Calculated properties

r²SCAN+rVV10 and r²SCAN predicts that Mg₃Se₂S [Cc] has a band center of the strongest IR absorption of 278 cm^-1, an IR intensity of the most intense mode of 300 km/mol, a total integrated IR intensity of 1908 km/mol and a maximum polar-mode LO frequency ωLO of 388 cm^-1.
DFT (r2SCAN) gives a (100) slab of Cu₃AsSe₂S₂ [Pmn2₁] a surface energy γ of 0.3 J/m^2.
DFT (r2SCAN) predicts that CaInVF₆ [P312] has a lowest Γ-point phonon frequency excluding acoustic modes (imaginary reported as negative) of 48.34 cm^-1.
r²SCAN+rVV10 gives CoPt₃Te₈ [C2/m] (remark: metallic, and in good metals electrons carry most of the heat) a K/G of 1.53, a P-wave velocity VP of 3.28 km/s, a transverse acoustic velocity of 1.93 km/s, a vm of 2.14 km/s, a Debye temperature TD of 220 K and a κL,min of 0.47 W/mK.
r²SCAN+rVV10 predicts that TiSe₃ [P2₁/m] has an interlayer sliding barrier of 2.18 meV Å⁻² and an interlayer slip barrier (harder-to-shear interface if there are two) of 2.18 meV Å⁻².
DFT (r2SCAN) predicts that Ti₄SiAsN₂ [P6̄m2] has a reflectance trough wavelength of 720 nm and a R at the reflectance dip of 53 %.
r²SCAN+rVV10 with HSE06 band edges predicts that I on Se's site in delta-GaSe [P63mc] (site 2a at 0 0 0.36) has a (0/+) donor level above the valence band of 1.27 eV, a (0/+) donor level below the conduction band of 0.59 eV, a (-/0) acceptor level above the valence band of 1.29 eV and a (-/0) acceptor level below the conduction band of 0.57 eV.
r²SCAN+rVV10 predicts that ZnInAlTe₄ [I4̄] has an averaged Zn self-IFC of 82 N/m, an averaged In self-IFC of 118 N/m, an averaged Al self-IFC of 135 N/m and an averaged Te self-IFC of 108 N/m.
DFT (r2SCAN) gives Y₂PdPtIn₄ [Amm2] a lightness (L*) of 78, a CIELAB red-green coordinate a* of 2, a CIELAB b* of 2 and a CIELAB chroma C* of 2.
DFT (r2SCAN) predicts that FeSe₂ [Pa3̄] has a dE_g/dP of -19.2 meV/GPa, a theoretical slope of Eg versus the natural logarithm of volume of 2.38 eV, a theoretical derivative of the smallest direct gap with respect to ln V of 2.23 eV and an inverse volume compressibility of 124 GPa. In the lab, FeSe2 (marcasite type (ferroselite), Pnnm) shows a bulk modulus of 114.1 GPa (single crystal, 298 K, third-order Birch-Murnaghan fit, pressure derivative fixed at 4.6, X-ray diffraction under pressure).
r²SCAN+U predicts that Cd₂FeGeO₄ [P1] has an average partial charge on cadmium by Bader partitioning of 0.77 e, an average partial charge on iron by Bader partitioning of 1.35 e, an average partial charge on germanium by Bader partitioning of 2.39 e and an average partial charge on oxygen by Bader partitioning of -1.32 e.
r²SCAN+rVV10 gives RbGaZrBr₆ [P3̄1c] an EFG Vzz (Rb) of 0.30 ×10²¹ V/m², a η of the EFG at Rb of 0.00, an unsigned quadrupole coupling constant (QCC) of Rb of 0.957 MHz, a maximum rubidium nuclear quadrupole resonance (NQR) frequency of 0.478 MHz, an EFG Vzz (Ga) of 0.70 ×10²¹ V/m² and a η of the EFG at Ga of 0.00.
DFT (r2SCAN) predicts that a crystalline Rh₃Ru/a-ZrO₂ gate stack, interfacial oxygen 4.5 nm⁻² (remark: a learned potential made the glass) has a metal work function after separation from the dielectric of 5.920 eV and a rigid work of separation of 1.696 J/m^2.
DFT (r2SCAN) gives VFe₂Rh₅ [Pbam] a ΔEf of -0.2 eV/atom.
DFT (r2SCAN) predicts that LiSnP [R3̄m] has a Λ50 at 300 K (phonon BTE, r2SCAN) of 23.9 nm and a Γ_4ph/Γ_total of heat-carrying phonons at 300 K (r2SCAN, BTE) of 8.5 %.
r²SCAN+rVV10 predicts that Pnma YScO₃(100) with a P2/c GdTaO₄(001) overlayer has a W_sep of 1.80 J/m^2, a shortest nearest-neighbour distance across the interface of 2.15 Å and an interfacial dipole shift of 0.81 eV.
PET-OMAD-S (machine-learned potential) predicts that BaSrAgBi [F4̄3m] (+4.5% biaxial strain in (111), no Poisson relaxation) has a lowest Γ-point phonon frequency excluding acoustic modes (imaginary reported as negative) of 33.86 cm^-1.
DFT (PBEsol) gives CaRh₂GaGe [I4mm] a density of states within about 0.2 eV of the Fermi energy of 0.416 states/eV per atom, a GH of 49.55 GPa, a polycrystalline Young's modulus (Hill) of 129.2 GPa, an elastic tensor component C11 of 166.9 GPa, an elastic tensor component C12 of 85.93 GPa and an elastic tensor component C13 of 80.39 GPa.
r²SCAN+U+rVV10 shifted to the HSE06 gap gives TlHgMn₂Cl₈ [P1̄] a theoretical energy difference ΔE (absorption onset minus band gap) of 0.05 eV, a threshold energy for direct absorption of 10 per micrometer of 0.58 eV, an absorption coefficient at 589 nm from direct transitions of 6.6 per μm and a theoretical maximum power conversion efficiency of a 0.5 μm thick solar cell from direct absorption of 12.1 %.
DFT (r2SCAN) predicts that a (111̄) slab of SnSi₂O₆ [C2/c] (O-terminated, with Si beneath) has a displacement of surface oxygen atoms away from the middle of the slab of -0.16 Å.
r²SCAN+rVV10 predicts that the Al₃Sc(111)–AlF₃(011̄2) interface (remark: this method failed a lab check: a work of adhesion's change between two substrates) has a W_sep of 0.580 J/m^2, a Wad (capped at 2γ_metal) of 0.579 J/m^2 and a contact angle of 128 °.
r²SCAN with HSE06 band edges predicts that an Al-site vacancy in In₂AlN₃ [Cmc2₁] (atomic chemical potentials pinned by the products of host decomposition) (remark: further charges may be stable) has a defect formation energy with EF halfway between the VBM and CBM of 5.04 eV.
r²SCAN+rVV10 gives the (21-31) surface of SrRh3Ge2 [P6/mmm] a surface energy γ of 1.8 J/m^2.
hybrid DFT (HSE06) predicts that RbCuO₂ [Cmcm] has a theoretical minimum direct band gap of 3.42 eV and a theoretical electronic band gap Eg with SOC included of 3.02 eV.